DFT results

Nb2Se2Si [R-3m] was studied in r2SCAN+D3(BJ), where its cell volume (hexagonal axes) equals 300.2 Å³, its number of formula units Z equals 3 and its volume per atom equals 20.01 Å³. Ag2SrTe2 [P-3m1] was studied in DFT-r2SCAN, where its conventional cell volume (5 atoms) equals 147.3 Å³. Rh3TiZn2 [Cmmm] was studied in DFT-r2SCAN, where its unit-cell volume equals 327.6 Å³, its number of atoms in the cell equals 24 and its volume per atom equals 13.65 Å³. Within DFT-r2SCAN, Ga4O12SbSc3 [P2] is found to have a unit cell volume of 240.4 Å³ and a number of formula units Z of 1. Zr2BC [Amm2] was studied in DFT-r2SCAN, where its cell volume equals 101.8 Å³ and its number of formula units Z equals 2. Within DFT-PBE, SnSi4C [Cm] is found to have a cell volume V of 480.0 Å³, a number of formula units Z of 4 and a volume per atom of 20.00 Å³. Within DFT-r2SCAN, Ru4ScSn3 [Im-3m] is found to have a unit cell volume of 259.4 Å³ and a number of atoms in the cell of 16. Within r2SCAN+rVV10, BiGe4Te5 [Immm] is found to have a volume of the conventional unit cell of 553.0 Å³ and a number of atoms in the cell of 20. MgLu2HfO6 [R3] was studied in WC, where its unit-cell volume (hexagonal axes, 30 atoms) equals 371.1 Å³ and its volume per atom equals 12.37 Å³. Within DFT-r2SCAN, BiSbSc2 [R-3m] is found to have a cell volume V (hexagonal axes) of 315.4 Å³, a number of atoms in the cell of 12 and a volume per atom of 26.28 Å³. Within PET-MAD-S 1.6 (machine-learned potential), CaLuSSe [R3m] is found to have a volume of the unit cell (hexagonal axes, Z = 3) of 268.8 Å³. Ba2CdS6Te [I4/m] was studied in MACE-MPA-0 (machine-learned potential), where its cell volume V equals 542.4 Å³ and its number of formula units Z equals 2.